First-principles data

We ran r²SCAN+U on Mg30CoVO32 in P4/mmm and found that its ΔHf is -2.96 eV per atom.
When KCe2I6 in P-31m is calculated with r²SCAN+U, the ΔHf is -1.69 eV per atom.
When Ag4CuSe4 in P1 is calculated with r²SCAN+rVV10, the ΔHf is -0.05 eV per atom.
When Sr2Fe2Si2C in C2/m is calculated with DFT (r2SCAN), the ΔHf is -0.23 eV per atom.
We ran RPA@r²SCAN on LiTiPdGa in F-43m and found that its ΔHf is -0.60 eV per atom.
We ran DFT (r2SCAN) on RbNa3Cu2P2 in Pm and found that its ΔHf is -0.40 eV per atom.
We ran DFT (r2SCAN) on CaPd4Si4 in P42/nmc and found that its ΔHf is -0.59 eV per atom.
When CdInSbTe in R3m is calculated with r²SCAN+rVV10, the ΔHf is -0.34 eV per atom.
We ran DFT (r2SCAN) on PdCu4 in I4/m and found that its ΔHf is -0.07 eV per atom.
When ZnHfN2 in Pna21 is calculated with hybrid DFT (HSE06), the ΔHf is -0.99 eV per atom.
When In2Al2N3Sb in Cm is calculated with BEEF-vdW, the ΔHf is -0.12 eV per atom.
We ran r²SCAN+U on the random-alloy phase of LuxY1−xVO3 (x = 0.875) in Pnma and found that its ΔHf is -3.26 eV per atom.
When Zn4Se3S in P-43m is calculated with PET-MAD-S 1.6 (machine-learned potential), the ΔHf is -0.90 eV per atom.
When La4Si2PO8Cl in P21 is calculated with r²SCAN+rVV10, the ΔHf is -3.14 eV per atom.
When Bi2Sb4Se9 in P-1 is calculated with r²SCAN-L (remark: doubtful: it includes the strain energy of another functional's geometry), the ΔHf is -0.31 eV per atom.
We ran SevenNet-l3i5 (machine-learned potential) on Ca2IrPtSn4 in Amm2 and found that its ΔHf is -0.66 eV per atom.
We ran r²SCAN+rVV10 on KAg2NbSe4 in Ama2 and found that its ΔHf is -0.73 eV per atom.
We ran DFT (r2SCAN) on Ba2Ag2Au in C2/m and found that its ΔHf is -0.46 eV per atom.
We ran DFT (r2SCAN) on YbCrMnP2 in I-4m2 and found that its ΔHf is -0.88 eV per atom.
When C4H2O3 in P212121 is calculated with r²SCAN+rVV10, the ΔHf is -0.53 eV per atom.
We ran LAK on Sr2FeNbO6 in Fm-3m (remark: doubtful: it includes the strain energy of another functional's geometry) and found that its ΔHf is -2.96 eV per atom.
When Zn16GaAl15O16N16 in Cm is calculated with r²SCANh, the ΔHf is -1.68 eV per atom.
We ran DFT (r2SCAN) on BaLaAlO4 in P212121 and found that its ΔHf is -3.41 eV per atom.
When Co3AsP in P21/m is calculated with r²SCAN+rVV10, the ΔHf is -0.23 eV per atom.